{"formula": "ZrCl4", "sg": "P2/c", "xc": "PBE+D3(BJ)", "unit cell volume [Å³]": 275.6, "number of atoms in the cell": 10}
{"formula": "Ge2SSe", "sg": "Pmn21", "xc": "rVV10", "cell volume V [Å³]": 190.7, "number of formula units Z": 2}